{"formula": "SnSi5", "sg": "I-4m2", "case": "+3% uniaxial strain along [001]", "xc": "PBEsol", "energy relative to the unstrained cell [meV/atom]": 6.350, "uniaxial stress, positive in tension [GPa]": 3.183}
{"formula": "Sc4GeTe3", "sg": "Cmmm", "xc": "r²SCAN", "ratio of the second-greatest to the greatest of the three principal plasma energies": 0.88, "share of sunlight that a flat surface absorbs [%]": 61, "transmittance of daylight through a film 10 nm thick [%]": 43, "plasmonic quality −ε1/ε2 at 633 nm": 0.00, "reflectance at 633 nm [%]": 38, "contrast of the reflectance between polarisations at 633 nm [points]": 6}
{"formula": "Sr3Sn4", "sg": "No. 71", "xc": "r²SCAN", "interband ε2 (0.5 eV)": 20, "interband ε2 (0.75 eV)": 17, "interband ε2 (1 eV)": 15, "interband ε2 (1.25 eV)": 9.3, "interband ε2 (1.5 eV)": 7.3, "interband ε2 (2 eV)": 12}
{"formula": "La5Te5S2", "sg": "No. 12", "xc": "r2SCAN+rVV10", "resistivity times mean free path along worst axis [×10⁻¹⁶ Ω m²]": 219}
{"formula": "CuGaAl4", "sg": "No. 141", "xc": "r²SCAN", "mean Bader basin volume (Cu) [Å³]": 28.9, "mean Bader basin volume (Ga) [Å³]": 30.6, "mean Bader basin volume (Al) [Å³]": 10.7}
{"formula": "C14H8N6Ni2", "sg": "No. 15", "xc": "r2SCAN+rVV10", "hole mass (at 7° from [10−1]) [m_e]": 27, "hole mass (along b) [m_e]": 36}
{"formula": "CoSF", "sg": "No. 10", "case": "at 300 K", "xc": "r²SCAN", "median speed (heat carriers along the best direction) [km/s]": 2.6, "median lifetime (heat carriers along the best direction) [ps]": 4.6}
{"formula": "MgRh2Bi", "sg": "I4/mmm", "xc": "r²SCAN", "plasma frequency [eV]": 4.64, "rms Fermi velocity [×10⁵ m/s]": 7.23, "resistivity times mean free path [×10⁻¹⁶ Ω m²]": 18.1, "lowest plasma frequency [eV]": 2.99, "highest plasma frequency [eV]": 6.83, "resistivity times mean free path along best axis [×10⁻¹⁶ Ω m²]": 8.68}
{"formula": "IrPdZn6", "sg": "Pmm2", "xc": "r²SCAN", "colour CIELAB (L*)": 80, "colour CIELAB (a*)": 0.00, "colour CIELAB (b*)": 5, "colour CIELAB (C*)": 5}
{"formula": "L12 YTl3", "case": "dilute Mn solute", "xc": "r²SCAN", "remark": "it replaces Tl", "heat of solution at saturation [eV]": 0.56, "change of volume [Å³ per solute atom]": -9.5, "solute moment [μB]": 4.5}
{"formula": "H as an interstitial at the interface of SiO2 on Si(110), abrupt model", "case": "1.59×10¹⁴ per cm²", "xc": "HSE06", "remark": "another sort of site lies lower; a nearly equal site gives another shift; an idealized interface; this method failed its lab check", "segregation energy (from the interior of Si) [eV]": -0.23}
{"formula": "Bi(0001) deposited on LaInO3(100)", "xc": "r2SCAN+rVV10", "remark": "this method failed a lab check: a work of adhesion's change between two substrates", "work of separation [J/m²]": 0.440, "work of adhesion (at most twice the metal's surface energy) [J/m²]": 0.444, "contact angle [degrees]": 64.7}
{"formula": "crystalline MoZr on amorphous HfO2", "xc": "r²SCAN", "remark": "a learned potential made the glass; this method failed its lab check", "effective work function [eV]": 3.568}
{"formula": "Ruddlesden–Popper Sr4V3O10", "case": "u: 5.8, double counting: fixed, kelvin: 300", "xc": "r2SCAN+DMFT at 300 K with U = 5.8 eV and a fixed double counting, paramagnetic", "paramagnet's gap by DMFT [eV]": 0.0, "paramagnet's largest lasting local moment along one axis by DMFT [μB]": 0.37, "largest instantaneous local moment along one axis by DMFT [μB]": 1.60}
{"formula": "Ba3Mg2Sb4", "sg": "No. 12", "case": "holes", "xc": "HSE06+SOC", "Seebeck coefficient at 900 K (doping 1e+18 per cm³) [μV/K]": -24, "Seebeck coefficient at 900 K (doping 1e+19 per cm³) [μV/K]": -18, "Seebeck coefficient at 900 K (doping 1e+20 per cm³) [μV/K]": 32, "Seebeck coefficient at 900 K (doping 1e+21 per cm³) [μV/K]": 43}
{"formula": "Bi2Cu2InO4Te2", "sg": "No. 139", "xc": "r2SCAN+rVV10", "states at the Fermi level [per eV per atom]": 0.16}
{"formula": "MnIr4", "sg": "No. 87", "xc": "r²SCAN", "resistivity times mean free path along worst axis [×10⁻¹⁶ Ω m²]": 12.6}
{"formula": "Hf2CrN3", "sg": "No. 71", "case": "+0.75% biaxial strain in the (001) plane", "xc": "PBEsol", "net moment [μB per atom]": 0.36}
{"formula": "Pr3Pt8Ga3", "sg": "C2/m", "xc": "r2SCAN with the coupling to phonons", "Sommerfeld coefficient γ in r2SCAN [mJ/(mol K²)]": 15.64}
{"formula": "HgCdSTe", "sg": "No. 156", "xc": "SevenNet-l3i5 (machine-learned potential)", "highest zone-centre vibration of the computed cell [cm⁻¹]": 222.1}
{"formula": "SrAl4O7", "sg": "C2/c", "case": "Li on Sr's site, in the growth that favours it most", "xc": "r2SCAN with HSE06 band edges", "remark": "further charges may be stable", "formation energy with Fermi level in mid gap [eV]": 1.54}
{"formula": "BaYCuCoO5", "sg": "P4mm", "case": "at 300 K", "xc": "r2SCAN+U", "frequency below which heat is carried in 100 nm grains (50%) [cm-1]": 102, "frequency below which heat is carried in 100 nm grains (90%) [cm-1]": 381}
{"formula": "La3GdIn4", "sg": "No. 123", "xc": "PBEsol", "density of states within about 0.2 eV of the Fermi level [states/eV per atom]": 0.620, "spin polarisation near the Fermi level [%]": -10.47, "largest spin moment on one atom [μB]": 6.849}
{"formula": "Ti4TaN5(105) slab", "sg": "No. 71", "xc": "the study of adsorption in HSE06+D4 (starting from r2SCAN's structures)", "adsorption energy of Cl by HSE06+D4 [eV]": -2.28, "adsorption energy of OH by HSE06+D4 [eV]": -1.46, "adsorption energy of Cl less that of OH by HSE06+D4 [eV]": -0.82}
{"formula": "SrMn6O11", "sg": "No. 36", "xc": "r2SCAN+U", "rms displacement along one axis at 298 K (Sr) [Å]": 0.089, "rms displacement along one axis at 298 K (Mn) [Å]": 0.062, "rms displacement along one axis at 298 K (O) [Å]": 0.077}
{"formula": "Cs5Au2HCl", "sg": "No. 63", "xc": "r2SCAN+rVV10", "resistivity times mean free path along worst axis [×10⁻¹⁶ Ω m²]": 233}
{"formula": "Ta12MoO33(40-3) slab", "sg": "No. 5", "xc": "r2SCAN+rVV10", "remark": "may be polar", "surface energy [J/m²]": 1.50}
{"formula": "TiSe", "sg": "P-6m2", "xc": "GFN1-xTB (tight binding)", "density of states within about 0.2 eV of the Fermi level [states/eV per atom]": 3.861, "mean Fermi velocity [10⁵ m/s]": 0.483, "shear modulus (Hill average) [GPa]": 30.99, "Young's modulus (Hill average) [GPa]": 80.27, "elastic constant C11 [GPa]": 84.15, "elastic constant C12 [GPa]": 32.42}
{"formula": "GaN (gallium nitride)", "case": "Al_{Ga}-In_{Ga} pair", "xc": "HSE06", "binding energy (positive if they attract) (Fermi level at the valence band's top) [eV]": 0.03, "binding energy (positive if they attract) (Fermi level at mid-gap) [eV]": 0.03, "binding energy (positive if they attract) (Fermi level at the conduction band's bottom) [eV]": 0.03, "binding energy (positive if they attract) (between neutral defects) [eV]": 0.03}
{"formula": "WMoRu2", "sg": "No. 65", "xc": "PBEsol", "resistivity at 300 K [μΩ cm]": 13.8}
{"formula": "TaW2", "sg": "No. 63", "xc": "r²SCAN", "absorption of a small sphere in water (400 to 700 nm) [μm²/μm³]": 12, "absorption of a small sphere in water (700 to 1350 nm) [μm²/μm³]": 4.4}
{"formula": "Sr6FeRu2O12", "sg": "No. 12", "xc": "r2SCAN+U", "density [g/cm³]": 5.60}